According to r²SCAN, Np₂Cr₂C₃ in C2/m has a volume-normalized absorption cross-section of a small spherical particle in water, averaged over λ = 400–700 nm of 13.3 μm² per μm³.